First-principles data

compound	space group	method	r2SCAN square-wire resistivity ρ (w = 8 nm, T = 300 K, any SOC correction included) [micro-ohm cm]	Drude relaxation time at 300 K (r2SCAN, with any spin-orbit correction) [fs]	Ziman resistivity ρe-ph at T = 77 K (r²SCAN plus SOC correction, if any) [micro-ohm cm]	unscreened plasma frequency (r2SCAN, spin-orbit corrected where applicable) [eV]	temperature coefficient of the phonon-limited resistivity at 300 K (r2SCAN, with any spin-orbit correction) [% per K]	ρ_max/ρ_min over directions (r2SCAN, SOC-corrected where applicable)
Ru8Mo	I4/mmm	r2SCAN	31.2	4.0	3.88	6.92	0.361	1.08